| Compound | Space group | Functional | Electronic heat capacity coefficient γ_el (r2SCAN functional) [mJ/(mol K²)] |
|---|---|---|---|
| Sc3S4 | Cmmm, No. 65 | r2SCAN with the coupling to phonons | 5.25 |
| NbV2C | Cmcm, No. 63 | r2SCAN with the coupling to phonons | 4.93 |